Simulation summary

crystal; theory; remark; result
HgxMg1−xTe (x = 0.25)/CdxMg1−xTe (x = 0.125) interface, pseudomorphic on CdS0.0625Te0.9375(001); HSE06 with spin–orbit coupling; -; "ΔEc (Cd0.125Mg0.875Te relative to Hg0.25Mg0.75Te) 0.599 eV; ΔEv (Hg0.25Mg0.75Te relative to Cd0.125Mg0.875Te) 0.242 eV; calculated band gap Eg of Hg0.25Mg0.75Te 1.834 eV; calculated band gap Eg of Cd0.125Mg0.875Te 2.675 eV"
Si1−xGex (x = 0.21875)/Si1−xGex (x = 0.6875) interface, pseudomorphic on Si0.75Ge0.25(001); HSE06 with spin–orbit coupling; -; "ΔEc (Si0.3125Ge0.6875 relative to Si0.78125Ge0.21875) 0.223 eV; ΔEv (Si0.78125Ge0.21875 relative to Si0.3125Ge0.6875) -0.476 eV; calculated band gap Eg of Si0.78125Ge0.21875 1.02 eV; calculated band gap Eg of Si0.3125Ge0.6875 0.771 eV"
In0.4375Al0.5625As0.25Sb0.75/AlxGa1−xSb (x = 0.75) interface, pseudomorphic on InP0.5625Sb0.4375(001); HSE06 with spin–orbit coupling; -; "ΔEc (Al0.75Ga0.25Sb relative to In0.4375Al0.5625As0.25Sb0.75) 0.334 eV; ΔEv (In0.4375Al0.5625As0.25Sb0.75 relative to Al0.75Ga0.25Sb) 0.00298 eV; calculated band gap Eg of In0.4375Al0.5625As0.25Sb0.75 1.06 eV; calculated band gap Eg of Al0.75Ga0.25Sb 1.40 eV"
KxNa1−xTaO3 (x = 0.5)/LaxY1−xScO3 (x = 0.5) interface, pseudomorphic on SrTiO3(001); a dielectric-dependent hybrid with spin–orbit coupling; this method failed a lab check: barrier for electrons; ΔEc (La0.5Y0.5ScO3 relative to K0.5Na0.5TaO3) 2.576 eV
AlAs/In0.25Ga0.75P on Al0.5Ga0.5As(001); HSE06 with spin–orbit coupling; -; "ΔEc (In0.25Ga0.75P relative to AlAs) 0.105 eV; ΔEv (AlAs relative to In0.25Ga0.75P) -0.190 eV; calculated band gap Eg of AlAs 1.982 eV; calculated band gap Eg of In0.25Ga0.75P 1.896 eV"
In0.6875Al0.3125As0.9375P0.0625/InxAl1−xP (x = 0.875) interface, pseudomorphic on InP(001); HSE06 with spin–orbit coupling; -; "ΔEc (In0.875Al0.125P relative to In0.6875Al0.3125As0.9375P0.0625) 0.177 eV; ΔEv (In0.6875Al0.3125As0.9375P0.0625 relative to In0.875Al0.125P) 0.331 eV; calculated band gap Eg of In0.6875Al0.3125As0.9375P0.0625 1.065 eV; calculated band gap Eg of In0.875Al0.125P 1.573 eV"
AlAs1−xPx (x = 0.375)/AlxGa1−xAs (x = 0.375) interface, pseudomorphic on GaAs(001); HSE06 with spin–orbit coupling; -; "ΔEc (Al0.375Ga0.625As relative to AlAs0.625P0.375) 0.370 eV; ΔEv (AlAs0.625P0.375 relative to Al0.375Ga0.625As) -0.493 eV; calculated band gap Eg of AlAs0.625P0.375 1.935 eV; calculated band gap Eg of Al0.375Ga0.625As 1.812 eV"
GaAs/ZnxCd1−xSe (x = 0.75) interface, pseudomorphic on GaAs(110); HSE06 with spin–orbit coupling; this method failed a lab check: barrier for electrons; ΔEc (Zn0.75Cd0.25Se relative to GaAs) -0.148 eV
GaAs/In0.1875Al0.375Ga0.4375As interface, pseudomorphic on In0.125Al0.875As(001); HSE06 with spin–orbit coupling; -; "ΔEc (In0.1875Al0.375Ga0.4375As relative to GaAs) 0.183 eV; ΔEv (GaAs relative to In0.1875Al0.375Ga0.4375As) 0.234 eV; calculated band gap Eg of GaAs 1.14 eV; calculated band gap Eg of In0.1875Al0.375Ga0.4375As 1.56 eV"
InxGa1−xSb (x = 0.0625)/AlxGa1−xSb (x = 0.125) interface, pseudomorphic on In0.0625Ga0.9375Sb(001); HSE06 with spin–orbit coupling; -; "ΔEc (Al0.125Ga0.875Sb relative to In0.0625Ga0.9375Sb) 0.141 eV; ΔEv (In0.0625Ga0.9375Sb relative to Al0.125Ga0.875Sb) 0.053 eV; calculated band gap Eg of In0.0625Ga0.9375Sb 0.478 eV; calculated band gap Eg of Al0.125Ga0.875Sb 0.671 eV"
InxGa1−xAs (x = 0.875)/Al0.5Ga0.5As0.5625Sb0.4375 interface, pseudomorphic on In0.375Al0.625As(001); HSE06 with spin–orbit coupling; -; "ΔEc (Al0.5Ga0.5As0.5625Sb0.4375 relative to In0.875Ga0.125As) 1.09 eV; ΔEv (In0.875Ga0.125As relative to Al0.5Ga0.5As0.5625Sb0.4375) -0.0428 eV; calculated band gap Eg of In0.875Ga0.125As 0.376 eV; calculated band gap Eg of Al0.5Ga0.5As0.5625Sb0.4375 1.42 eV"
GaAs0.125P0.5625Sb0.3125/Ge interface, pseudomorphic on Ge(110); HSE06 with spin–orbit coupling; this method failed a lab check: barrier for electrons; ΔEc (Ge relative to GaAs0.125P0.5625Sb0.3125) -0.326 eV
HgxMg1−xS (x = 0.125)/HgxZn1−xSe (x = 0.0625) interface, pseudomorphic on GaAs(001); HSE06 with spin–orbit coupling; -; "ΔEc (Hg0.0625Zn0.9375Se relative to Hg0.125Mg0.875S) -0.123 eV; ΔEv (Hg0.125Mg0.875S relative to Hg0.0625Zn0.9375Se) -1.22 eV; calculated band gap Eg of Hg0.125Mg0.875S 3.42 eV; calculated band gap Eg of Hg0.0625Zn0.9375Se 2.07 eV"
AlxGa1−xAs (x = 0.1875)/InxAl1−xP (x = 0.25) interface, pseudomorphic on GaAs(001); HSE06 with spin–orbit coupling; -; "ΔEc (In0.25Al0.75P relative to Al0.1875Ga0.8125As) -0.206 eV; ΔEv (Al0.1875Ga0.8125As relative to In0.25Al0.75P) 0.721 eV; calculated band gap Eg of Al0.1875Ga0.8125As 1.53 eV; calculated band gap Eg of In0.25Al0.75P 2.05 eV"
AlxGa1−xSb (x = 0.8125)/AlSb interface, pseudomorphic on AlSb(001); HSE06 with spin–orbit coupling; -; "ΔEc (AlSb relative to Al0.8125Ga0.1875Sb) 0.015 eV; ΔEv (Al0.8125Ga0.1875Sb relative to AlSb) 0.097 eV; calculated band gap Eg of Al0.8125Ga0.1875Sb 1.431 eV; calculated band gap Eg of AlSb 1.543 eV"
BaZrO3/Ba0.5Pb0.5Zr0.5Sn0.5O3 on BaZrO3(001); a dielectric-dependent hybrid with spin–orbit coupling; this method failed a lab check: barrier for electrons; ΔEc (Ba0.5Pb0.5Zr0.5Sn0.5O3 relative to BaZrO3) -0.208 eV
AlSb/GaAs1−xSbx (x = 0.6875) interface, pseudomorphic on InAs(001); HSE06 with spin–orbit coupling; -; "ΔEc (GaAs0.3125Sb0.6875 relative to AlSb) -0.713 eV; ΔEv (AlSb relative to GaAs0.3125Sb0.6875) -0.354 eV; calculated band gap Eg of AlSb 1.419 eV; calculated band gap Eg of GaAs0.3125Sb0.6875 0.353 eV"
In0.75Al0.25As0.75Sb0.25/InxGa1−xSb (x = 0.25) interface, pseudomorphic on GaSb(001); HSE06 with spin–orbit coupling; -; "ΔEc (In0.25Ga0.75Sb relative to In0.75Al0.25As0.75Sb0.25) 0.424 eV; ΔEv (In0.75Al0.25As0.75Sb0.25 relative to In0.25Ga0.75Sb) -0.555 eV; calculated band gap Eg of In0.75Al0.25As0.75Sb0.25 0.531 eV; calculated band gap Eg of In0.25Ga0.75Sb 0.400 eV"
Zn0.9375Cd0.0625Se0.625Te0.375/Hg0.625Zn0.375S0.75Te0.25 on InP(001); HSE06 with spin–orbit coupling; -; "ΔEc (Hg0.625Zn0.375S0.75Te0.25 relative to Zn0.9375Cd0.0625Se0.625Te0.375) -1.134 eV; ΔEv (Zn0.9375Cd0.0625Se0.625Te0.375 relative to Hg0.625Zn0.375S0.75Te0.25) 0.018 eV; calculated band gap Eg of Zn0.9375Cd0.0625Se0.625Te0.375 1.777 eV; calculated band gap Eg of Hg0.625Zn0.375S0.75Te0.25 0.661 eV"
β-(InxGa1−x)2O3 (x = 0.125)/β-Al0.25In0.25Ga1.5O3 interface, pseudomorphic on β-In0.25Ga1.75O3(010); a dielectric-dependent hybrid with spin–orbit coupling; -; "ΔEc (β-Al0.25In0.25Ga1.5O3 relative to β-In0.25Ga1.75O3) 0.198 eV; calculated band gap Eg of β-In0.25Ga1.75O3 4.747 eV; calculated band gap Eg of β-Al0.25In0.25Ga1.5O3 4.904 eV"
In0.0625Ga0.9375Sb/In0.0625Ga0.9375As0.125Sb0.875 on In0.0625Ga0.9375Sb(001); HSE06 with spin–orbit coupling; -; "ΔEc (In0.0625Ga0.9375As0.125Sb0.875 relative to In0.0625Ga0.9375Sb) -0.132 eV; ΔEv (In0.0625Ga0.9375Sb relative to In0.0625Ga0.9375As0.125Sb0.875) 0.004 eV; calculated band gap Eg of In0.0625Ga0.9375Sb 0.478 eV; calculated band gap Eg of In0.0625Ga0.9375As0.125Sb0.875 0.350 eV"
GaAs1−xPx (x = 0.0625)/InxGa1−xP (x = 0.3125) interface, pseudomorphic on GaAs(001); HSE06 with spin–orbit coupling; -; "ΔEc (In0.3125Ga0.6875P relative to GaAs0.9375P0.0625) 0.231 eV; ΔEv (GaAs0.9375P0.0625 relative to In0.3125Ga0.6875P) 0.374 eV; calculated band gap Eg of GaAs0.9375P0.0625 1.35 eV; calculated band gap Eg of In0.3125Ga0.6875P 1.96 eV"
GaAs/In0.3125Al0.25Ga0.4375As on GaAs(001); HSE06 with spin–orbit coupling; -; "ΔEc (In0.3125Al0.25Ga0.4375As relative to GaAs) -0.0242 eV; ΔEv (GaAs relative to In0.3125Al0.25Ga0.4375As) 0.00123 eV; calculated band gap Eg of GaAs 1.30 eV; calculated band gap Eg of In0.3125Al0.25Ga0.4375As 1.28 eV"
ZnS1−xSex (x = 0.9375)/ZnSe1−xTex (x = 0.125) interface, pseudomorphic on GaAs(001); HSE06 with spin–orbit coupling; -; "ΔEc (ZnSe0.875Te0.125 relative to ZnS0.0625Se0.9375) 0.010 eV; ΔEv (ZnS0.0625Se0.9375 relative to ZnSe0.875Te0.125) -0.279 eV; calculated band gap Eg of ZnS0.0625Se0.9375 2.340 eV; calculated band gap Eg of ZnSe0.875Te0.125 2.072 eV"
Al0.0625Ga0.9375As0.5Sb0.5/In0.75Al0.25As0.4375P0.5625 on InP(001); HSE06 with spin–orbit coupling; -; "ΔEc (In0.75Al0.25As0.4375P0.5625 relative to Al0.0625Ga0.9375As0.5Sb0.5) -0.114 eV; ΔEv (Al0.0625Ga0.9375As0.5Sb0.5 relative to In0.75Al0.25As0.4375P0.5625) 0.706 eV; calculated band gap Eg of Al0.0625Ga0.9375As0.5Sb0.5 0.824 eV; calculated band gap Eg of In0.75Al0.25As0.4375P0.5625 1.415 eV"
In0.1875Al0.375Ga0.4375As/In0.875Ga0.125As0.9375P0.0625 interface, pseudomorphic on InP(001); HSE06 with spin–orbit coupling; -; "ΔEc (In0.875Ga0.125As0.9375P0.0625 relative to In0.1875Al0.375Ga0.4375As) -0.591 eV; ΔEv (In0.1875Al0.375Ga0.4375As relative to In0.875Ga0.125As0.9375P0.0625) -0.194 eV; calculated band gap Eg of In0.1875Al0.375Ga0.4375As 1.210 eV; calculated band gap Eg of In0.875Ga0.125As0.9375P0.0625 0.426 eV"
Hg0.125Mg0.875Se0.5625Te0.4375/Cd0.0625Mg0.9375S0.75Te0.25 on Hg0.3125Mg0.6875Se(001); HSE06 with spin–orbit coupling; -; "ΔEc (Cd0.0625Mg0.9375S0.75Te0.25 relative to Hg0.125Mg0.875Se0.5625Te0.4375) 0.498 eV; ΔEv (Hg0.125Mg0.875Se0.5625Te0.4375 relative to Cd0.0625Mg0.9375S0.75Te0.25) 0.352 eV; calculated band gap Eg of Hg0.125Mg0.875Se0.5625Te0.4375 2.084 eV; calculated band gap Eg of Cd0.0625Mg0.9375S0.75Te0.25 2.934 eV"
In0.6875Ga0.3125As/Al0.5625Ga0.4375As0.625Sb0.375 on In0.25Ga0.75As(001); HSE06 with spin–orbit coupling; -; "ΔEc (Al0.5625Ga0.4375As0.625Sb0.375 relative to In0.6875Ga0.3125As) 1.01 eV; ΔEv (In0.6875Ga0.3125As relative to Al0.5625Ga0.4375As0.625Sb0.375) -0.0456 eV; calculated band gap Eg of In0.6875Ga0.3125As 0.505 eV; calculated band gap Eg of Al0.5625Ga0.4375As0.625Sb0.375 1.47 eV"
LaScO3/La0.5Y0.5Al0.5Lu0.5O3 interface, pseudomorphic on La0.5Y0.5Al0.5Lu0.5O3(001); a dielectric-dependent hybrid with spin–orbit coupling; this method failed a lab check: barrier for electrons; ΔEc (La0.5Y0.5Al0.5Lu0.5O3 relative to LaScO3) 0.708 eV
LaScO3/K0.5Na0.5NbO3 on NdScO3(001); a dielectric-dependent hybrid with spin–orbit coupling; this method failed a lab check: barrier for electrons; ΔEc (K0.5Na0.5NbO3 relative to LaScO3) -3.081 eV
K0.5Na0.5Ta0.25Sb0.75O3/KSbO3 interface, pseudomorphic on K0.5Na0.5Ta0.25Sb0.75O3(001); a dielectric-dependent hybrid with spin–orbit coupling; this method failed a lab check: barrier for electrons; ΔEc (KSbO3 relative to K0.5Na0.5Ta0.25Sb0.75O3) -2.353 eV
InAs/In0.5Ga0.5As0.5625Sb0.4375 on InAs(110); HSE06 with spin–orbit coupling; -; "ΔEc (In0.5Ga0.5As0.5625Sb0.4375 relative to InAs) 0.291 eV; ΔEv (InAs relative to In0.5Ga0.5As0.5625Sb0.4375) -0.337 eV; calculated band gap Eg of InAs 0.300 eV; calculated band gap Eg of In0.5Ga0.5As0.5625Sb0.4375 0.254 eV"